At the HSE06 level, Hg3UTe2Cl6 (P21/c, No. 14) shows a computed least direct gap of 3.16 eV. At the SevenNet-l3i5 (machine-learned potential) level, BaCrNiAs2 (I-4m2, No. 119) (at 12 GPa) (remark: doubtful: it relaxed to a cell whose proportions differ from the given one's by over 8%) shows a lowest optical phonon at the zone centre (negative if imaginary) of 99.55 cm⁻¹. According to r²SCAN+rVV10 and r²SCAN, CsH (Cmcm) has a strongest infrared line of 449 cm-1, a strongest infrared line's intensity of 1300 km/mol, a total infrared intensity of 3698 km/mol and a highest polar longitudinal frequency of 748 cm-1. At the HSE06 + SOC level, Ba3Sn2 (P43212) shows a undoped conductivity over relaxation time (a, 600 K) of 0.011 ×10¹⁸ per Ω m s and a undoped conductivity over relaxation time (a, 900 K) of 0.15 ×10¹⁸ per Ω m s. At the r²SCAN level, the (10-10) facet of MgHgS2 (P3m1, No. 156) (top layer MgS, then HgS and, on the other side, top layer HgS, then MgS) shows a mean surface energy of 0.39 J/m² and a mean tensile surface stress averaged over directions of 0.0 N/m. At the r²SCAN+rVV10 level, La6P2SeS3 (C2/m) shows a field gradient Vzz (P) of 0.34 ×10²¹ V/m², a field gradient's asymmetry (P) of 0.39, a field gradient Vzz (Se) of -1.02 ×10²¹ V/m² and a field gradient's asymmetry (Se) of 0.95. According to r²SCAN, Li2Al2Si4O11(OH)2·H2O (P1) has an electron density of states mass of 0.53 m_e, an effective density of conduction states at 300 K of 9.8e+18 per cm³, a distance to the next conduction band of 2.15 eV, a hole density of states mass of 15 m_e, an effective density of valence states at 300 K of 1.5e+21 per cm³ and a distance to the next valence band of 0.24 eV. At the r²SCAN level, BaAl2Si2 (P-3m1, No. 164) shows a mean Bader charge (Ba) of 1.24 e, a mean Bader charge (Al) of 1.77 e and a mean Bader charge (Si) of -2.39 e.